Computed values

Crystal, Symmetry, Method, Result
GeBi₂S₂Te₂, #25, PET-OMat-S (machine-learned potential), volume of the conventional unit cell (14 atoms) 452.3 Å³
BaLa₂Nb₂O₉, #139, PET-MAD-S 1.6+D3(BJ) (machine-learned potential), cell volume V 389.8 Å³; number of formula units Z 2; volume per atom 13.92 Å³
Ag₂CuSn, #47, r2SCAN, volume of the conventional unit cell 69.26 Å³; number of atoms in the cell 4; volume per atom 17.32 Å³
TaNb6Ag, Pm-3, BEEF-vdW, conventional cell volume (8 atoms) 146.9 Å³
TiRu2AgAl2, Cmmm, HSE06, unit cell volume (Z = 2) 170.9 Å³
Mn₃Al₉Ge, #194, r2SCAN, unit cell volume 381.7 Å³; number of formula units Z 2; volume per atom 14.68 Å³
Ni₃CuAlSi₃, #25, r2SCAN, unit cell volume (Z = 1) 94.00 Å³
Nb4Ru5Cu, C2/m, r2SCAN, conventional cell volume (Z = 2) 305.4 Å³
CdZnGeSe₄, #82, r2SCAN+rVV10, volume of the conventional unit cell 351.1 Å³; number of atoms in the cell 14
HfAg₃S₄, #215, mBEEF, unit cell volume (Z = 1) 231.2 Å³
La₂FeAl, #8, r2SCAN, unit cell volume 223.5 Å³; number of formula units Z 2
elemental silicon-III, -, PBE, cell volume V 296.2 Å³; number of atoms in the cell 16
CsLuMgSe3, Cmcm, r2SCAN+rVV10, conventional cell volume (24 atoms) 720.2 Å³; volume per atom 30.01 Å³
rock-salt manganous oxide, #225, r2SCAN+rVV10, cell volume V (8 atoms) 85.12 Å³
Tl2NbVBr6, P21/m, r2SCAN+U+rVV10, unit cell volume 579.8 Å³; number of formula units Z 2
α-strontium monoaluminate, -, r2SCAN, unit cell volume (28 atoms) 383.3 Å³
Ta₃Nb₂Au, #65, SevenNet-l3i5 (machine-learned potential), cell volume V 219.0 Å³; number of formula units Z 2; volume per atom 18.25 Å³
ZnPb₂SnTe₄, #10, MACE-MPA-0 (machine-learned potential), volume of the conventional unit cell (8 atoms) 254.0 Å³
TiZnRhGa, #119, HSE06, unit-cell volume (Z = 2) 113.9 Å³
TaCoNiPt, F-43m, HSE12s, cell volume 208.4 Å³; number of formula units Z 4
Ba4Te3, Pm-3m, r2SCAN+rVV10, cell volume (Z = 1) 337.3 Å³; volume per atom 48.18 Å³
Rb₂₆Si₆O₂₅, #143, r2SCAN, cell volume 1235 Å³; number of atoms in the cell 57
MgO, Fm-3m, PBE, unit-cell volume (Z = 4) 76.60 Å³
BaLa2O4, Cmcm, r2SCAN, unit cell volume 515.2 Å³; number of atoms in the cell 28; volume per atom 18.40 Å³